Simulation summary

## trigonal ordered Cd0.5Zn0.5Te in No. 156, electron carriers
r²SCAN+SOC results
thermoelectric power (TEP) at 900 K with doping of 1e+18 per cubic centimetre: -366 μV/K
thermoelectric power (TEP) at 900 K with doping of 1e+19 per cubic centimetre: -184 μV/K
thermoelectric power (TEP) at 900 K with doping of 1e+20 per cubic centimetre: -78 μV/K

## CdZn4Te5 in P3m1, holes
HSE06+SOC results
thermoelectric power (TEP) at 900 K with doping of 1e+18 per cubic centimetre: 500 μV/K
thermoelectric power (TEP) at 900 K with doping of 1e+19 per cubic centimetre: 307 μV/K
thermoelectric power (TEP) at 900 K with doping of 1e+20 per cubic centimetre: 156 μV/K

## monoclinic As2 O9 Zr2 in No. 12, valence-band holes
r²SCAN+SOC results
thermoelectric power (TEP) at 900 K with doping of 1e+18 per cubic centimetre: 816 μV/K
thermoelectric power (TEP) at 900 K with doping of 1e+19 per cubic centimetre: 617 μV/K
thermoelectric power (TEP) at 900 K with doping of 1e+20 per cubic centimetre: 419 μV/K
thermoelectric power (TEP) at 900 K with doping of 1e+21 per cubic centimetre: 222 μV/K

## rock-salt BaTe in Fm-3m, holes
HSE06+SOC results
thermoelectric power (TEP) at 900 K with doping of 1e+18 per cubic centimetre: 643 μV/K
thermoelectric power (TEP) at 900 K with doping of 1e+19 per cubic centimetre: 446 μV/K
thermoelectric power (TEP) at 900 K with doping of 1e+20 per cubic centimetre: 257 μV/K
thermoelectric power (TEP) at 900 K with doping of 1e+21 per cubic centimetre: 119 μV/K

## orthorhombic Al1 Ca2 Ga1 O5 in No. 46, electron carriers
r²SCAN+SOC results
thermoelectric power (TEP) at 900 K with doping of 1e+18 per cubic centimetre: -538 μV/K
thermoelectric power (TEP) at 900 K with doping of 1e+19 per cubic centimetre: -342 μV/K
thermoelectric power (TEP) at 900 K with doping of 1e+20 per cubic centimetre: -160 μV/K

## Dion–Jacobson RbLaNb2O7 in No. 74, electron carriers
HSE06+SOC results
thermoelectric power (TEP) at 900 K with doping of 1e+18 per cubic centimetre: -640 μV/K
thermoelectric power (TEP) at 900 K with doping of 1e+19 per cubic centimetre: -442 μV/K
thermoelectric power (TEP) at 900 K with doping of 1e+20 per cubic centimetre: -244 μV/K
thermoelectric power (TEP) at 900 K with doping of 1e+21 per cubic centimetre: -64 μV/K

## triclinic Na2 O10 U1 W2 in No. 2, valence-band holes
HSE06+SOC results
remark: The holes are so heavy that they may hop rather than move in bands, which the calculation assumes
thermoelectric power (TEP) at 900 K with doping of 1e+18 per cubic centimetre: 769 μV/K
thermoelectric power (TEP) at 900 K with doping of 1e+19 per cubic centimetre: 570 μV/K
thermoelectric power (TEP) at 900 K with doping of 1e+20 per cubic centimetre: 372 μV/K
thermoelectric power (TEP) at 900 K with doping of 1e+21 per cubic centimetre: 174 μV/K

## tetragonal B1 N3 Sr3 in No. 123, valence-band holes
HSE06+SOC results
thermoelectric power (TEP) at 900 K with doping of 1e+18 per cubic centimetre: 684 μV/K
thermoelectric power (TEP) at 900 K with doping of 1e+19 per cubic centimetre: 488 μV/K
thermoelectric power (TEP) at 900 K with doping of 1e+20 per cubic centimetre: 292 μV/K
thermoelectric power (TEP) at 900 K with doping of 1e+21 per cubic centimetre: 106 μV/K

## hexagonal Al2 Au1 Cu1 O4 in No. 187, electron carriers
HSE06+SOC results
thermoelectric power (TEP) at 900 K with doping of 1e+18 per cubic centimetre: -650 μV/K
thermoelectric power (TEP) at 900 K with doping of 1e+19 per cubic centimetre: -452 μV/K
thermoelectric power (TEP) at 900 K with doping of 1e+20 per cubic centimetre: -263 μV/K
thermoelectric power (TEP) at 900 K with doping of 1e+21 per cubic centimetre: -129 μV/K

## rhombohedral O8 Sr3 Ta2 in No. 166, valence-band holes
r²SCAN+SOC results
thermoelectric power (TEP) at 900 K with doping of 1e+18 per cubic centimetre: 861 μV/K
thermoelectric power (TEP) at 900 K with doping of 1e+19 per cubic centimetre: 663 μV/K
thermoelectric power (TEP) at 900 K with doping of 1e+20 per cubic centimetre: 464 μV/K
thermoelectric power (TEP) at 900 K with doping of 1e+21 per cubic centimetre: 266 μV/K

## hexagonal B1 Bi3 O9 Te1 in No. 173, electron carriers
HSE06+SOC results
thermoelectric power (TEP) at 900 K with doping of 1e+18 per cubic centimetre: -640 μV/K
thermoelectric power (TEP) at 900 K with doping of 1e+19 per cubic centimetre: -442 μV/K
thermoelectric power (TEP) at 900 K with doping of 1e+20 per cubic centimetre: -247 μV/K
thermoelectric power (TEP) at 900 K with doping of 1e+21 per cubic centimetre: -72 μV/K

## orthorhombic Ag2 Ge1 S3 in No. 36, valence-band holes
HSE06+SOC results
thermoelectric power (TEP) at 900 K with doping of 1e+18 per cubic centimetre: 715 μV/K
thermoelectric power (TEP) at 900 K with doping of 1e+19 per cubic centimetre: 517 μV/K
thermoelectric power (TEP) at 900 K with doping of 1e+20 per cubic centimetre: 322 μV/K
thermoelectric power (TEP) at 900 K with doping of 1e+21 per cubic centimetre: 152 μV/K